Simulation summary

* C16H20S2 (P-1): HSE06+D3(BJ) (remark: doubtful: the cell isn't fully relaxed) conventional cell volume 350.1 Å³, number of formula units Z 1, volume per atom 9.213 Å³
* As$_5$BIn$_5$N (No. 8): PET-OMat-S (machine-learned potential) conventional cell volume 584.6 Å³, number of formula units Z 2
* AgFeO(SeO3) (P-1): r²SCAN+U+rVV10 conventional cell volume (28 atoms) 373.0 Å³
* Ti (P6/mmm): MEAM (force field) conventional cell volume 53.25 Å³, number of atoms in the cell 3
* L12 InPt$_3$: PET-OMat-S (machine-learned potential) conventional cell volume 66.31 Å³, number of atoms in the cell 4
* Mg$_4$MoN$_8$W$_3$ (No. 44): r²SCAN conventional cell volume 310.2 Å³, number of formula units Z 2, volume per atom 9.693 Å³
* CaZn3O4 (Amm2): r²SCAN conventional cell volume (16 atoms) 219.3 Å³
* AgAlS$_2$ (No. 156): r²SCAN conventional cell volume (Z = 1) 73.39 Å³